Simulation summary

| crystal | space group | functional | result |
|---|---|---|---|
| monoclinic LiCa3Sn3 | #12 | r²SCAN+rVV10 | volume of the conventional unit cell (28 atoms) 779.5 Å³ |
| orthorhombic La2Co2AlC | #71 | DFT-r2SCAN | unit cell volume (Z = 2) 230.2 Å³; volume per atom 19.18 Å³ |
| cubic SrTiO3 | - | DFT-r2SCAN | unit cell volume (5 atoms) 59.64 Å³; volume per atom 11.93 Å³ |
| NiAs-type TiSe | #194 | MACE-MPA-0 (machine-learned potential) | cell volume 69.12 Å³; number of atoms in the cell 4; volume per atom 17.28 Å³ |